NbUB$_{4}$ (No. 191) by DFT (r2SCAN) => magnitude of the U spin magnetic moment with spin-orbit coupling 0.85 μB
Pt$_{3}$Ni$_{2}$ (No. 166) by DFT (r2SCAN) => largest sphere-integrated spin magnetic moment 1.11 μB
Mo$_{2}$ZrTiSi$_{2}$ (No. 107) by hybrid DFT (HSE06) => lowest zone-center optical phonon frequency (negative if imaginary) 146.6 1/cm
Ga$_{3}$Ir$_{4}$Ge (No. 123) by hybrid DFT (HSE06) => mean atomic volume 14.0 Å³/atom
SrPdPt2O6 (Cmmm) by DFT (r2SCAN) => electron–LO-phonon coupling constant α$_{e}$ 1.08, polaron binding energy for electrons 41 meV, electron polaron effective mass 3.5 m_0, effective longitudinal optical phonon frequency 38 meV
ordered Cd$_{0.25}$Zn$_{0.75}$O (No. 156) by DFT (r2SCAN) => low-frequency dielectric constant 10.4
Cu$_{2}$AgPt (No. 25) by hybrid DFT (HSE06) => theoretical bandgap 0.00 eV
Pd$_{5}$Cr (No. 189) by DFT (r2SCAN) => plasma frequency ω$_{p}$ 4.26 eV, √⟨v_F²⟩ 2.79 ×10⁵ m/s, resistivity–mean free path product (ρλ) 8.96 ×10⁻¹⁶ Ω m², ħω_p,min 3.41 eV, plasma frequency along the direction where it is highest 4.63 eV, resistivity scaling figure of merit ρλ for the best axis 7.60 ×10⁻¹⁶ Ω m²
Ga$_{3}$TlCs$_{2}$F$_{12}$ (No. 166) by DFT (r2SCAN) => theoretical E$_{g}$ (direct) 5.41 eV, bandgap calculated with spin–orbit coupling (SOC) 5.20 eV
Cu$_{2}$U$_{2}$As$_{3}$O (No. 129) by DFT (r2SCAN) => density of states at the Fermi energy 0.48 per eV per atom
ZnVO3 (P-1) by r²SCAN+U => m$_{e}$* at 12° from [1$\bar{1}$$\bar{1}$] 1.7 m_0, m$_{e}$* at 16° from [111] 3.4 m_0, m$_{e}$* at 13° from [01$\bar{1}$] 12 m_0
MoSe$_{2}$ monolayer/TaSe$_{2}$ by r²SCAN+rVV10 => W$_{ad}$ (unrelaxed) 0.311 J m⁻², interlayer distance 3.421 Å, WF of the contact 5.614 eV, vacuum-level shift ΔE$_{vac}$ upon sheet adsorption -0.205 eV
AgBIF$_{4}$ (No. 12) by r²SCAN+rVV10 => V$_{zz}$(Ag) 6.01 ×10²¹ V/m², η$_{Q}$(Ag) 0.08, V$_{zz}$(B) -0.43 ×10²¹ V/m², η$_{Q}$(B) 0.33, B quadrupolar coupling constant C$_{Q}$ (absolute value) 0.421 MHz, highest nuclear quadrupole resonance frequency of boron 0.215 MHz
Cu3NbO4 (I-42m), holes by r²SCAN + spin-orbit coupling (remark: The undoped crystal's own electrons and holes change the coefficient by 10 μV/K or more up to 10²¹ per cm³ at 300 K, up to 10²¹ at 600 K and up to 10²¹ at 900 K, and the second set's often at heavier doping and lower temperature too. Those values, of which some even have their sign reversed, hang on the overlap, and on giving electrons and holes the same relaxation time. r2SCAN can close a real gap. HSE06 gives these bands a gap of 1.35 eV) => Seebeck coefficient S at T = 300 K and doping concentration 1e+18 cm⁻³ -38 uV/K, Seebeck coefficient S at T = 300 K and doping concentration 1e+19 cm⁻³ -33 uV/K, Seebeck coefficient S at T = 300 K and doping concentration 1e+20 cm⁻³ 33 uV/K, Seebeck coefficient S at T = 300 K and doping concentration 1e+21 cm⁻³ 135 uV/K
RbLaN$_{4}$H$_{8}$ (No. 15) by DFT (r2SCAN) => E$_{form}$ -0.58 eV per atom
RbMnTiCl6 (C2/c) by hybrid DFT (HSE06) => theoretical bandgap 2.74 eV